DFT results

Boltzmann equation in PET-MAD, on a structure that the potential relaxed and DFT didn't run on AlScO₃ (space group #161), temperature: 300 finished: mean lattice thermal conductivity at 300 K by the Boltzmann equation in a learned potential = 13.84 W/(m K), lattice thermal conductivity in its best direction at 300 K by the Boltzmann equation in a learned potential = 14.32 W/(m K), lattice thermal conductivity in its worst direction at 300 K by the Boltzmann equation in a learned potential = 12.89 W/(m K), ratio of the best direction's lattice thermal conductivity to the worst's at 300 K by the Boltzmann equation in a learned potential = 1.11, mean lattice thermal conductivity with one isotope of each element at 300 K by the Boltzmann equation in a learned potential = 13.85 W/(m K), mean width of the phonons, as a share of their frequency, at 300 K by the Boltzmann equation in a learned potential = 1.4 %
Boltzmann equation in PET-MAD, on a structure that the potential relaxed and DFT didn't run on CdS2 (space group Pnnm), temperature: 300, grain: 50 finished: mean lattice thermal conductivity at 300 K by the Boltzmann equation in a learned potential = 3.03 W/(m K), lattice thermal conductivity in its best direction at 300 K by the Boltzmann equation in a learned potential = 3.60 W/(m K), lattice thermal conductivity in its worst direction at 300 K by the Boltzmann equation in a learned potential = 2.62 W/(m K), ratio of the best direction's lattice thermal conductivity to the worst's at 300 K by the Boltzmann equation in a learned potential = 1.37, mean lattice thermal conductivity with one isotope of each element at 300 K by the Boltzmann equation in a learned potential = 3.05 W/(m K), mean width of the phonons, as a share of their frequency, at 300 K by the Boltzmann equation in a learned potential = 3.8 %
Boltzmann equation in PET-OMat, on a structure that the potential relaxed and DFT didn't run on UTm₂SrO₇ (space group #63), temperature: 300 finished: mean lattice thermal conductivity at 300 K by the Boltzmann equation in a learned potential = 1.70 W/(m K), lattice thermal conductivity in its best direction at 300 K by the Boltzmann equation in a learned potential = 1.88 W/(m K), lattice thermal conductivity in its worst direction at 300 K by the Boltzmann equation in a learned potential = 1.52 W/(m K), ratio of the best direction's lattice thermal conductivity to the worst's at 300 K by the Boltzmann equation in a learned potential = 1.23, mean lattice thermal conductivity with one isotope of each element at 300 K by the Boltzmann equation in a learned potential = 1.70 W/(m K), mean width of the phonons, as a share of their frequency, at 300 K by the Boltzmann equation in a learned potential = 5.6 %
Boltzmann equation in PET-MAD, on a structure that the potential relaxed and DFT didn't run on zinc-blende CdSe (space group F-43m), temperature: 300, grain: 50 finished: mean lattice thermal conductivity at 300 K by the Boltzmann equation in a learned potential = 9.60 W/(m K), lattice thermal conductivity in its best direction at 300 K by the Boltzmann equation in a learned potential = 9.60 W/(m K), lattice thermal conductivity in its worst direction at 300 K by the Boltzmann equation in a learned potential = 9.60 W/(m K), ratio of the best direction's lattice thermal conductivity to the worst's at 300 K by the Boltzmann equation in a learned potential = 1.00, mean lattice thermal conductivity with one isotope of each element at 300 K by the Boltzmann equation in a learned potential = 9.90 W/(m K), mean width of the phonons, as a share of their frequency, at 300 K by the Boltzmann equation in a learned potential = 3.1 %; vs experiment: CdSe (wurtzite, P63mc): thermal conductivity 0.09 W/(cm K) (300 K)
Boltzmann equation in PET-MAD, on a structure that the potential relaxed and DFT didn't run on HfAlF₇ (space group #67), temperature: 300 finished: mean lattice thermal conductivity at 300 K by the Boltzmann equation in a learned potential = 7.18 W/(m K), lattice thermal conductivity in its best direction at 300 K by the Boltzmann equation in a learned potential = 10.03 W/(m K), lattice thermal conductivity in its worst direction at 300 K by the Boltzmann equation in a learned potential = 5.10 W/(m K), ratio of the best direction's lattice thermal conductivity to the worst's at 300 K by the Boltzmann equation in a learned potential = 1.97, mean lattice thermal conductivity with one isotope of each element at 300 K by the Boltzmann equation in a learned potential = 7.19 W/(m K), mean width of the phonons, as a share of their frequency, at 300 K by the Boltzmann equation in a learned potential = 2.5 %
Boltzmann equation in PET-MAD, on a structure that the potential relaxed and DFT didn't run on Hg₂NaO₂Br (space group #180), temperature: 300 finished: mean lattice thermal conductivity at 300 K by the Boltzmann equation in a learned potential = 1.26 W/(m K), lattice thermal conductivity in its best direction at 300 K by the Boltzmann equation in a learned potential = 1.60 W/(m K), lattice thermal conductivity in its worst direction at 300 K by the Boltzmann equation in a learned potential = 0.60 W/(m K), ratio of the best direction's lattice thermal conductivity to the worst's at 300 K by the Boltzmann equation in a learned potential = 2.67, mean lattice thermal conductivity with one isotope of each element at 300 K by the Boltzmann equation in a learned potential = 1.27 W/(m K), mean width of the phonons, as a share of their frequency, at 300 K by the Boltzmann equation in a learned potential = 6.2 %
Boltzmann equation in PET-MAD, on a structure that the potential relaxed and DFT didn't run on LuNaSi (space group #216), temperature: 300, grain: 50 finished: mean lattice thermal conductivity at 300 K by the Boltzmann equation in a learned potential = 13.33 W/(m K), lattice thermal conductivity in its best direction at 300 K by the Boltzmann equation in a learned potential = 13.33 W/(m K), lattice thermal conductivity in its worst direction at 300 K by the Boltzmann equation in a learned potential = 13.33 W/(m K), ratio of the best direction's lattice thermal conductivity to the worst's at 300 K by the Boltzmann equation in a learned potential = 1.00, mean lattice thermal conductivity with one isotope of each element at 300 K by the Boltzmann equation in a learned potential = 13.34 W/(m K), mean width of the phonons, as a share of their frequency, at 300 K by the Boltzmann equation in a learned potential = 1.4 %
Boltzmann equation in PET-MAD, on a structure that the potential relaxed and DFT didn't run on ZrNCl (space group Pmmn), temperature: 300 finished: mean lattice thermal conductivity at 300 K by the Boltzmann equation in a learned potential = 5.35 W/(m K), lattice thermal conductivity in its best direction at 300 K by the Boltzmann equation in a learned potential = 9.23 W/(m K), mean lattice thermal conductivity with one isotope of each element at 300 K by the Boltzmann equation in a learned potential = 5.48 W/(m K), mean width of the phonons, as a share of their frequency, at 300 K by the Boltzmann equation in a learned potential = 4.5 %, share of the lattice thermal conductivity that is tunnelling between modes at 300 K by the Boltzmann equation in a learned potential = 2 %, share of the heat-carrying phonons' scattering that is by four-phonon collisions at 300 K by the Boltzmann equation in a learned potential = 17 %